Computed values

With r2SCAN, we obtain for KRh₂As₂ [No. 139] an E_above_hull of 0.0 meV per atom, a cohesion energy of 4.20 eV/atom, a density of states at the Fermi level of 0.29 per eV per atom, a band-structure Sommerfeld coefficient γ_band of 3.45 mJ/(mol K²) and a density of 6.11 g/cm³.